CuNi(SO4)2 in P21/c was studied in r²SCAN+U, where its electron DOS effective mass equals 13 m_0, its effective density of states for electrons at T = 300 K equals 1.1e+21 cm^-3, its energy separation to the next conduction band of the same spin equals 2.31 eV, its valence-band hole effective mass equals 3.9 m_0, its m*_DOS,h equals 6.3 m_0 and its valence-band effective DOS at 300 K equals 3.9e+20 cm^-3.
Within r²SCAN+rVV10, CsPbMgCl6 in P312 is found to have an electron DOS effective mass of 2.6 m_0, an effective density of states for electrons at T = 300 K of 1e+20 cm^-3, an energy separation to the next conduction band of the same spin of 4.71 eV, a valence-band hole effective mass of 30 m_0, a m*_DOS,h of 19 m_0 and a valence-band effective DOS at 300 K of 2.1e+21 cm^-3.
Within r²SCAN+rVV10, Tl2Zr2SnSe6 in C2/m is found to have an electron DOS effective mass of 3.4 m_0, an effective density of states for electrons at T = 300 K of 1.6e+20 cm^-3, an energy difference between the first and second conduction bands of 0.00 eV, a valence-band hole effective mass of 0.54 m_0, a m*_DOS,h of 0.95 m_0 and a valence-band effective DOS at 300 K of 2.3e+19 cm^-3.
Within DFT-r2SCAN, KPd2F5 in Pnma is found to have an electron DOS effective mass of 16 m_0, an effective density of states for electrons at T = 300 K of 1.6e+21 cm^-3, an energy separation to the next conduction band of the same spin of 0.00 eV, a valence-band hole effective mass of 2.4 m_0, a m*_DOS,h of 5.1 m_0 and a valence-band effective DOS at 300 K of 2.9e+20 cm^-3.
Co3TeO8 in P1 was studied in r²SCAN+U, where its electron DOS effective mass equals 3.8 m_0, its effective density of states for electrons at T = 300 K equals 1.9e+20 cm^-3, its energy separation to the next conduction band of the same spin equals 1.16 eV, its energy offset to the CBM of the other spin channel equals 1.09 eV, its valence-band hole effective mass equals 5.5 m_0 and its m*_DOS,h equals 7.5 m_0.
C12H12Cl3FN4O3S in P1 was studied in r²SCAN+rVV10, where its electron DOS effective mass equals 6.2 m_0, its effective density of states for electrons at T = 300 K equals 3.9e+20 cm^-3, its energy difference between the first and second conduction bands equals 0.03 eV, its valence-band hole effective mass equals 14 m_0, its m*_DOS,h equals 8.0 m_0 and its valence-band effective DOS at 300 K equals 5.7e+20 cm^-3.
Within DFT-r2SCAN, KPuTiO5 in C2/c is found to have an electron DOS effective mass of 11 m_0, an effective density of states for electrons at T = 300 K of 9.4e+20 cm^-3, an energy separation to the next conduction band of the same spin of 0.00 eV, an energy offset to the CBM of the other spin channel of 0.50 eV, a valence-band hole effective mass of 3.4 m_0 and a m*_DOS,h of 2.4 m_0.
Within r²SCAN+U, CsK2WF6 in P21/c is found to have an electron DOS effective mass of 0.35 m_0, an effective density of states for electrons at T = 300 K of 5.2e+18 cm^-3, an energy separation to the next conduction band of the same spin of 1.23 eV, an energy offset to the CBM of the other spin channel of 0.18 eV, a m*_DOS,h of 18 m_0 and a valence-band effective DOS at 300 K of 1.9e+21 cm^-3.
Within r²SCAN+rVV10, C6H4Br2O2S in Cc is found to have an electron DOS effective mass of 1.7 m_0, an effective density of states for electrons at T = 300 K of 5.4e+19 cm^-3, an energy difference between the first and second conduction bands of 0.13 eV, a valence-band hole effective mass of 9.3 m_0, a m*_DOS,h of 7.1 m_0 and a valence-band effective DOS at 300 K of 4.7e+20 cm^-3.
Within r²SCAN+rVV10, LuCmSe3 in Cmcm is found to have an electron DOS effective mass of 0.62 m_0, an effective density of states for electrons at T = 300 K of 1.2e+19 cm^-3, an energy separation to the next conduction band of the same spin of 0.36 eV, a valence-band hole effective mass of 0.56 m_0, a m*_DOS,h of 0.70 m_0 and a valence-band effective DOS at 300 K of 1.5e+19 cm^-3.
PbCrIO6 in P312 was studied in DFT-r2SCAN, where its electron DOS effective mass equals 1.5 m_0, its effective density of states for electrons at T = 300 K equals 4.6e+19 cm^-3, its energy separation to the next conduction band of the same spin equals 0.19 eV, its valence-band hole effective mass equals 7.2 m_0, its m*_DOS,h equals 11 m_0 and its valence-band effective DOS at 300 K equals 8.9e+20 cm^-3.
Ba2Pb2Cu2TaO8Cl in P4/mmm was studied in DFT-r2SCAN, where its electron DOS effective mass equals 1.7 m_0, its effective density of states for electrons at T = 300 K equals 5.3e+19 cm^-3, its energy separation to the next conduction band of the same spin equals 0.03 eV, its valence-band hole effective mass equals 0.76 m_0, its m*_DOS,h equals 3.0 m_0 and its valence-band effective DOS at 300 K equals 1.3e+20 cm^-3.
Co2Fe3W(PO4)6 in R3 was studied in r²SCAN+U, where its electron DOS effective mass equals 14 m_0, its effective density of states for electrons at T = 300 K equals 1.3e+21 cm^-3, its energy separation to the next conduction band of the same spin equals 0.00 eV, its energy offset to the CBM of the other spin channel equals 0.21 eV, its m*_DOS,h equals 17 m_0 and its valence-band effective DOS at 300 K equals 1.7e+21 cm^-3.
Within DFT-r2SCAN, BaTiO3 in P21/m is found to have an electron DOS effective mass of 4.6 m_0, an effective density of states for electrons at T = 300 K of 2.5e+20 cm^-3, an energy difference between the first and second conduction bands of 0.22 eV, a valence-band hole effective mass of 2.2 m_0, a m*_DOS,h of 4.1 m_0 and a valence-band effective DOS at 300 K of 2.1e+20 cm^-3.
Within r²SCAN+U, Li2Cr3(P2O7)2 in P-1 is found to have an electron DOS effective mass of 9.1 m_0, an effective density of states for electrons at T = 300 K of 6.9e+20 cm^-3, an energy separation to the next conduction band of the same spin of 0.00 eV, a m*_DOS,h of 21 m_0, a valence-band effective DOS at 300 K of 2.4e+21 cm^-3 and a spacing between the uppermost valence band and the next one of like spin of 0.00 eV.
Within r²SCAN+U, Ni3Mn3Te2O16 in Cm is found to have an electron DOS effective mass of 4.5 m_0, an effective density of states for electrons at T = 300 K of 2.4e+20 cm^-3, an energy separation to the next conduction band of the same spin of 0.21 eV, an energy offset to the CBM of the other spin channel of 1.43 eV, a valence-band hole effective mass of 3.9 m_0 and a m*_DOS,h of 4.8 m_0.
LiGaPo2 in I-42d was studied in r²SCAN+rVV10, where its electron DOS effective mass equals 0.13 m_0, its effective density of states for electrons at T = 300 K equals 1.2e+18 cm^-3, its energy difference between the first and second conduction bands equals 1.01 eV, its valence-band hole effective mass equals 0.42 m_0, its m*_DOS,h equals 0.43 m_0 and its valence-band effective DOS at 300 K equals 7.1e+18 cm^-3.
Within r²SCAN+rVV10, C12H13NO3 in P21 is found to have an electron DOS effective mass of 9.6 m_0, an effective density of states for electrons at T = 300 K of 7.5e+20 cm^-3, an energy difference between the first and second conduction bands of 0.00 eV, a valence-band hole effective mass of 3.0 m_0, a m*_DOS,h of 11 m_0 and a valence-band effective DOS at 300 K of 8.8e+20 cm^-3.
C10H6N8 in P21/c was studied in r²SCAN+rVV10, where its electron DOS effective mass equals 3.7 m_0, its effective density of states for electrons at T = 300 K equals 1.8e+20 cm^-3, its energy difference between the first and second conduction bands equals 0.17 eV, its valence-band hole effective mass equals 11 m_0, its m*_DOS,h equals 13 m_0 and its valence-band effective DOS at 300 K equals 1.2e+21 cm^-3.
CuMnGaS3 in Cm was studied in DFT-r2SCAN, where its electron DOS effective mass equals 0.38 m_0, its effective density of states for electrons at T = 300 K equals 6e+18 cm^-3, its energy separation to the next conduction band of the same spin equals 0.37 eV, its valence-band hole effective mass equals 1.2 m_0, its m*_DOS,h equals 3.7 m_0 and its valence-band effective DOS at 300 K equals 1.8e+20 cm^-3.
Experimentally, Mg2Sn (Fm-3m) has a hole mass of 1.3 m_e (CaF2 type, single value for the two degenerate upper valence bands). Within DFT-r2SCAN, antifluorite Mg2Sn in Fm-3m is found to have an electron DOS effective mass of 0.62 m_0, an effective density of states for electrons at T = 300 K of 1.2e+19 cm^-3, an energy difference between the first and second conduction bands of 0.20 eV, a valence-band hole effective mass of 0.27 m_0, a m*_DOS,h of 1.3 m_0 and a valence-band effective DOS at 300 K of 3.7e+19 cm^-3.
C15H10BF2N3O2 in P-1 was studied in r²SCAN+rVV10, where its electron DOS effective mass equals 3.9 m_0, its effective density of states for electrons at T = 300 K equals 2e+20 cm^-3, its energy difference between the first and second conduction bands equals 0.02 eV, its valence-band hole effective mass equals 6.7 m_0, its m*_DOS,h equals 8.9 m_0 and its valence-band effective DOS at 300 K equals 6.7e+20 cm^-3.
Within r²SCAN+rVV10, C6H2N10O10 in P21/c is found to have an electron DOS effective mass of 12 m_0, an effective density of states for electrons at T = 300 K of 1e+21 cm^-3, an energy difference between the first and second conduction bands of 0.00 eV, a valence-band hole effective mass of 27 m_0, a m*_DOS,h of 18 m_0 and a valence-band effective DOS at 300 K of 1.9e+21 cm^-3.
K3GeSe3 in C2/m was studied in r²SCAN+rVV10, where its electron DOS effective mass equals 1.0 m_0, its effective density of states for electrons at T = 300 K equals 2.6e+19 cm^-3, its energy difference between the first and second conduction bands equals 0.93 eV, its valence-band hole effective mass equals 1.3 m_0, its m*_DOS,h equals 2.7 m_0 and its valence-band effective DOS at 300 K equals 1.1e+20 cm^-3.
Within r²SCAN+rVV10, TlAgI2 in I4/mcm is found to have an electron DOS effective mass of 0.46 m_0, an effective density of states for electrons at T = 300 K of 7.8e+18 cm^-3, an energy difference between the first and second conduction bands of 1.21 eV, a valence-band hole effective mass of 0.84 m_0, a m*_DOS,h of 0.74 m_0 and a valence-band effective DOS at 300 K of 1.6e+19 cm^-3.
Within r²SCAN+rVV10, Sr5Se7 in P-1 is found to have an electron DOS effective mass of 2.2 m_0, an effective density of states for electrons at T = 300 K of 8e+19 cm^-3, an energy difference between the first and second conduction bands of 0.95 eV, a valence-band hole effective mass of 1.7 m_0, a m*_DOS,h of 3.8 m_0 and a valence-band effective DOS at 300 K of 1.9e+20 cm^-3.
Cu2CoF8 in P-1 was studied in r²SCAN+U+rVV10, where its electron DOS effective mass equals 15 m_0, its effective density of states for electrons at T = 300 K equals 1.5e+21 cm^-3, its energy separation to the next conduction band of the same spin equals 0.42 eV, its valence-band hole effective mass equals 17 m_0, its m*_DOS,h equals 16 m_0 and its valence-band effective DOS at 300 K equals 1.6e+21 cm^-3.
Within DFT-r2SCAN, BaAg2PbF8 in I-4 is found to have an electron DOS effective mass of 0.58 m_0, an effective density of states for electrons at T = 300 K of 1.1e+19 cm^-3, an energy difference between the first and second conduction bands of 3.59 eV, a valence-band hole effective mass of 7.6 m_0, a m*_DOS,h of 8.6 m_0 and a valence-band effective DOS at 300 K of 6.3e+20 cm^-3.
chalcopyrite BeSiN2 was studied in DFT-r2SCAN, where its electron DOS effective mass equals 0.39 m_0, its effective density of states for electrons at T = 300 K equals 6.1e+18 cm^-3, its energy difference between the first and second conduction bands equals 0.00 eV, its valence-band hole effective mass equals 1.1 m_0, its m*_DOS,h equals 4.7 m_0 and its valence-band effective DOS at 300 K equals 2.5e+20 cm^-3.
farringtonite Mg3(PO4)2 in P21/c was studied in DFT-r2SCAN, where its electron DOS effective mass equals 0.51 m_0, its effective density of states for electrons at T = 300 K equals 9.1e+18 cm^-3, its energy difference between the first and second conduction bands equals 2.14 eV, its valence-band hole effective mass equals 6.8 m_0, its m*_DOS,h equals 13 m_0 and its valence-band effective DOS at 300 K equals 1.1e+21 cm^-3.
SrYbH2Cl2 in P4mm was studied in DFT-r2SCAN, where its electron DOS effective mass equals 0.59 m_0, its effective density of states for electrons at T = 300 K equals 1.1e+19 cm^-3, its energy difference between the first and second conduction bands equals 0.85 eV and its valence-band separation Ev1 − Ev2 equals 0.00 eV.
Within DFT-r2SCAN, Ba2SrPuO6 in P21/c is found to have an electron DOS effective mass of 29 m_0, an effective density of states for electrons at T = 300 K of 4e+21 cm^-3, an energy separation to the next conduction band of the same spin of 0.00 eV, a valence-band hole effective mass of 7.8 m_0, a m*_DOS,h of 6.7 m_0 and a valence-band effective DOS at 300 K of 4.4e+20 cm^-3.